HSE predicts that F6 K1 Li1 Si1 (No. 149) has a calculated lowest direct bandgap of 9.80 eV. PET-OMAD-S (machine-learned potential) predicts that NbMoN2 (P-3m1) (remark: doubtful: the cell's symmetry or starting geometry may have kept it from a lower structure) has a formation energy from the elements of -0.89 eV atom⁻¹. r²SCAN gives Rb3NaPbO4 (P-1) a calculated band gap Eg of 2.09 eV. MACE-MPA-0 (machine-learned potential) gives N1 Nb1 Zr1 (No. 156) a VRH shear modulus G of 61.67 GPa, an isotropic Young's modulus in the Voigt–Reuss–Hill (VRH) scheme of 165.5 GPa, an elastic modulus C11 of 307.5 GPa, an elastic modulus C12 of 100.6 GPa, an elastic modulus C13 of 118.4 GPa and an elastic modulus C33 of 283.1 GPa.